DFT results

| crystal | symmetry | case | theory | remark | result | observed |
|---|---|---|---|---|---|---|
| PtSnI₈ | C2 | - | r2SCAN+rVV10 | - | atomic volume 37.5 Å^3/atom | - |
| YMnIn | Imma | double counting: fixed, kelvin: 600 | PBEsol+DMFT at 600 K with a fixed double counting, paramagnetic | - | gap in the paramagnetic DMFT spectral function 0.0 eV; largest persistent on-site moment along one axis in the paramagnetic DMFT solution 3.6 μ_B; largest equal-time local moment along one axis in DMFT 3.71 μ_B | - |
| BaCu2S2 | I4/mmm | - | PBEsol | without LO-TO splitting | ω_max(Γ) 302 1/cm | - |
| rock-salt cobalt(II) oxide | - | - | r2SCANh | - | maximum on-site magnetic moment 2.58 μ_B; saturation magnetization 0.00 T; magnetic energy difference ΔE = E_other − EFM (lowest-energy other order) -77 meV per magnetic atom | ordered moment 3.8 μB (NaCl type, for Co, extrapolated to 0 K) |
| Ti₄Al₂CN | P3̄m1 | - | r²SCAN | - | electronic DOS in a window of about ±0.2 eV centered on the Fermi energy 0.434 states/eV per atom | - |
| Cs₂LiCeCl₆ elpasolite | - | - | r2SCAN+rVV10 | the magnetic order is undecided | maximum on-site magnetic moment 0.98 μ_B; saturation magnetization 0.04 T; magnetic energy difference ΔE = E_other − EFM (lowest-energy other order) 0.0 meV per magnetic atom | - |
| NdMnCo3B | P6/mmm | - | r²SCAN | - | density 7.98 g/cm^3; total density of states (TDOS) at EF 0.62 per eV per atom | - |
| AuPF₂ | I4̄2d | - | r2SCAN+rVV10 | - | magnetization M 0.00 μB per atom | - |
| hcp Mg | P63/mmc | -3% biaxial strain in the (0001) plane | PET-OMAD-S (machine-learned potential) | - | energy difference ΔE with respect to the unstrained lattice 10.98 meV atom⁻¹; ⟨σ∥⟩ (tension positive) -2.816 GPa | - |
| Hf₂NbC₂N | P3m1 | - | PBEsol | - | elastic stiffness coefficient c33 493.5 GPa; elastic stiffness coefficient c44 214.4 GPa; intraband plasma frequency ωp (isotropic average) 4.822 eV; ħω_p,ab 5.141 eV; intraband plasma energy for polarisation parallel to the c axis 4.111 eV; orientation-averaged ρλ product 13.85 10⁻¹⁶ Ω m² | - |
| LuPd2Au | P4/mmm | - | phonons alone in r2SCAN, at 300 K | - | r2SCAN electron mean free path at 300 K 57.7 nm | - |
| K₂(BH₄)H | R3m | - | PBE | - | density 1.26 g/cm^3; decomposition energy ΔEd (compound minus competing phases) 20 meV atom⁻¹; E_coh per atom 2.75 eV per atom | - |
| RbSbO₂ | C2/c | temperature: 300 | Boltzmann equation in r2SCAN | - | average κL (r2SCAN, 300 K) 1.78 W/m-K; r2SCAN BTE phonon thermal conductivity κph in the direction of poorest heat conduction at 300 K 0.73 W/m-K; max-to-min anisotropy ratio of the phonon thermal conductivity at 300 K from r²SCAN BTE calculations 4.45; mean relative phonon linewidth at 300 K (BTE, r2SCAN) 4.1 %; wave-like tunneling fraction of the lattice thermal conductivity at 300 K from the Boltzmann transport equation with r2SCAN 8 % | - |
| ordered Ga₀.₄Al₀.₆P₀.₄As₀.₆ | Cm | ε_biax = +1.2% in the (001) plane | PBE | - | distance from P to its farthest first-shell neighbor 2.417 Å; relative change in the (001) interplanar spacing -1.014 % | - |
| KB₂F₇ | C2 | - | r2SCAN+rVV10 | - | density 2.56 g/cm^3; E_coh per atom 5.14 eV per atom | - |
| 10^19 cm⁻³ Ga-doped 4H-SiC from growth at 1525 °C and anion share 0.8 | - | - | VASP (PBEsol with hybrid band edges) | - | log10 of the hole concentration in cm⁻³ 15.19; acceptor transition level relative to the VBM 0.454 eV; compensating charge density (log10 of the value in cm⁻³) 16.41; dopant supersaturation 0.644 eV | - |